When interstitial hydrogen neighboring fluorine incorporated on the oxygen sublattice (H_{i}–F_{O}) in sapphire (aluminum(III) oxide) is calculated with HSE, the metastable (2+/+) charge transition level above the VBM is 5.91 eV, the metastable (2+/+) charge transition level below the CBM is 2.19 eV, the metastable (+/0) charge transition level above the VBM is 3.95 eV, the metastable (+/0) charge transition level below the CBM is 4.16 eV, the metastable (-/2-) charge transition level above the VBM is 7.17 eV and the metastable (-/2-) charge transition level below the CBM is 0.93 eV.

When zinc incorporated on the gallium sublattice neighboring nitrogen incorporated on the oxygen sublattice (Zn_{Ga}–N_{O}) in monoclinic gallium sesquioxide is calculated with r²SCAN (remark: the host may rearrange around N_O–Zn_Ga(+4)), the metastable (5+/4+) charge transition level above the VBM is -0.91 eV.

We ran PBE0 on interstitial oxygen (O_{i}) in β-trisilicon tetranitride [P63/m] (remark: the host may rearrange around O_i(-2)) and found that its metastable (-/2-) charge transition level above the VBM is 2.80 eV.

We ran r²SCAN on interstitial copper neighboring calcium incorporated on the hafnium sublattice (Cu_{i}–Ca_{Hf}) in m-hafnium(IV) oxide and found that its metastable (-/2-) charge transition level above the VBM is 4.46 eV and its metastable (2-/3-) charge transition level above the VBM is 4.23 eV.